| crystal | symmetry | case | theory | remark | result |
|---|---|---|---|---|---|
| AlN glass | - | N$_\text{i}$ defect, arithmetic mean over sites | HSE06 | this method failed its lab check in oxides; a learned potential made the glass | transition level above valence band (-2/-3) 2.11 eV; transition level below conduction band (-2/-3) 1.41 eV; transition level above valence band (+1/-1) 1.09 eV; transition level below conduction band (+1/-1) 2.43 eV; transition level above valence band (-1/-3) 2.51 eV; transition level below conduction band (-1/-3) 1.00 eV |
| CaAgSb | P6$_3$mc, hexagonal | - | r2SCAN+rVV10 and r2SCAN | - | elastic constant (C11) 116 GPa; elastic constant (C12) 56.9 GPa; elastic constant (C13) 29.6 GPa; elastic constant (C33) 80.5 GPa; elastic constant (C44) 37.7 GPa |
| SnSe$_3$ | P2$_1$/m, monoclinic | mobile electrons | r2SCAN+SOC | The undoped crystal's own electrons and holes change the coefficient by 10 μV/K or more up to 10²¹ per cm³ at 300 K, up to 10²¹ at 600 K and up to 10²¹ at 900 K, and the second set's often at heavier doping and lower temperature too. Those values, of which some even have their sign reversed, hang on the overlap, and on giving electrons and holes the same relaxation time. r2SCAN can close a real gap. HSE06 gives these bands no gap | Seebeck coefficient at 600 K (doping 1e+18 per cm³) 18 μV/K; Seebeck coefficient at 600 K (doping 1e+19 per cm³) 18 μV/K; Seebeck coefficient at 600 K (doping 1e+20 per cm³) 12 μV/K; Seebeck coefficient at 600 K (doping 1e+21 per cm³) -48 μV/K |
| Pb$_6$S$_5$Se | C2/m, monoclinic | - | HSE06 | - | calculated band gap 0.88 eV |
| Sr$_2$MnRh$_4$Ge$_3$ | P$\bar{4}$m2, tetragonal | - | r2SCAN | - | log moment slope with log volume 0.29; hydrostatic bulk modulus 114 GPa |
| Sr$_4$Pd$_3$Ge | Pmm2, orthorhombic | - | r2SCAN | - | elastic constant (C11) 48.9 GPa; elastic constant (C12) 35.2 GPa; elastic constant (C13) 29.4 GPa; elastic constant (C22) 59.2 GPa; elastic constant (C23) 31.0 GPa; elastic constant (C33) 48.6 GPa |
| TlBiTe$_2$ | R$\bar{3}$m, rhombohedral | - | r2SCAN+rVV10 | - | bulk modulus 35 GPa |
| AgAu$_4$Al | Cmmm, orthorhombic | - | r2SCAN | - | mean Bader basin volume (Ag) 15.9 Å³; mean Bader basin volume (Au) 21.7 Å³; mean Bader basin volume (Al) 5.5 Å³ |